First-principles data

According to DFT-r2SCAN, the (10$\bar{2}$) surface plane of monoclinic cobalt nickel aluminum silicide (CoNi$_{2}$AlSi$_{5}$) in C2/c, #15 (non-spin-polarized) has a surface energy γ of 1.7 J m⁻².
At the DFT-r2SCAN level, the (101) surface plane of xenotime YbPO$_{4}$ (terminated by Yb over 2 O) shows a mean in-plane tensile surface stress of 0.8 N/m.